r2SCAN predicts that LaFe₄Ga₈ (No. 139) has a partial DOS of La 5d states at EF per eV and La atom of 0.31, a partial DOS of La 4f states at EF per eV and La atom of 0.086, a partial DOS of Fe 3d states at EF per eV and Fe atom of 0.70, a partial DOS of Ga 4s states at EF per eV and Ga atom of 0.031 and a partial DOS of Ga 4p states at EF per eV and Ga atom of 0.17.
r2SCAN+U shifted to the HSE06 gap predicts that Na2Co(NO3)4 (P21/c) has a refractive index for 589 nm light polarised parallel to the b-axis of 1.62, a refractive index at 589 nm at 12° to the c axis of 1.63 and a n (λ = 589 nm, E at 28° to a) of 1.64.
r2SCAN+rVV10 shifted to the HSE06 gap predicts that Ba₂Bi₂O₂Se₃ (No. 12) has a theoretical onset energy in excess of the band gap Eg of 0.12 eV, a photon energy at which the direct absorption coefficient reaches 10 μm⁻¹ of 2.67 eV, a 589 nm absorption coefficient due to k-conserving transitions of 1.6 per μm and an ideal solar cell efficiency for a 0.5 μm thick absorber with direct absorption only of 20.7 %.
r2SCAN gives Na₂MgCrH₆ (No. 123) a spectral position of the reflectivity minimum of 580 nm and a reflectance at the dip minimum of 5 %.
MACE-MPA-0 (machine-learned potential) gives η-Ti₃N₂ (No. 166) (at 10 GPa) a lowest q = 0 optical phonon frequency ν_opt (minus sign if imaginary) of 171.0 1/cm.
r2SCAN+U predicts that pyr-FeF₃ has an energy above the ground-state hull of 31 meV per atom and a density of 2.69 g cm⁻³. When FeF3 (R-3c) is measured, the density is 3.52 g/cm³ (293 K).
r2SCAN predicts that a (101̄0)-oriented In₂S surface (No. 164) has a surface formation energy of 0.2 J/m^2.
r2SCAN+U+rVV10 predicts that KHgFe₂I₈ (No. 2) has a partial DOS of Hg 5d states at EF per eV and Hg atom of 0.045, a partial DOS of Fe 3d states at EF per eV and Fe atom of 0.85 and a partial DOS of I 5p states at EF per eV and I atom of 0.28.
r2SCAN predicts that CaZnSi₂O₆ (No. 15) has a ΔHf of -2.9 eV atom⁻¹.
r2SCAN+rVV10 gives Sr₂CuAsP (No. 59) a ρλ along the worst axis of 247 ×10⁻¹⁶ Ω m².
PBEsol+DMFT at 600 K, paramagnetic predicts that Nb₂VO₃ (No. 123) (double counting: following, bands: pbesol, kelvin: 600) has a paramagnetic DMFT band gap of 0.0 eV, a largest long-time local moment (z component, paramagnetic DMFT) of 1.56 μB and a highest DMFT-calculated instantaneous local moment along the quantization axis of 2.17 μB.
HSE06 predicts that a (010)-oriented AsTeS₂ surface (No. 1) (outermost layer S, subsurface Te, from the bulk band edges) has a surface electron affinity (EA) of 3.7 eV.
HSE06+D3 gives Cd₅(SH)₂S₃BrCl (No. 31) a volume of 23 Å³/atom.
r2SCAN+U+rVV10 predicts that Pb3MnBr8 (C222) has a Mn local moment of 4.57 μB.
r2SCAN gives Sr₃Ni₆As₄P₂ (No. 71) an ωp of 3.28 eV, an rms electron group velocity at EF of 3.44 ×10⁵ m/s, a product of resistivity and mean free path of 17.2 ×10⁻¹⁶ Ω m², a plasma frequency along the direction where it is lowest of 2.18 eV, a Drude plasma energy (maximum over directions) of 4.36 eV and a ρ0λ along the best axis of 9.80 ×10⁻¹⁶ Ω m².
r2SCAN predicts that Hg2CdZnS4 (I-42m) (at 300 K) has a phonon thermal conductivity along the a axis of 1.4 W m⁻¹ K⁻¹, a LTC along the b-axis of 1.4 W m⁻¹ K⁻¹ and a κL along c of 0.73 W m⁻¹ K⁻¹.